* SnTe2 [No. 61]: HSE06 hybrid DFT calculated band gap 0.0 eV
* NaSr2Ni2O6 [No. 15]: r2SCAN+U bulk modulus 114 GPa
* V3W [No. 225]: r2SCAN meta-GGA reflectance (450 nm) 53 %, reflectance (550 nm) 55 %, reflectance (633 nm) 56 %, reflectance (650 nm) 56 %
* Nb6IrPd [No. 139]: HSE06 hybrid DFT volume 17 Å³/atom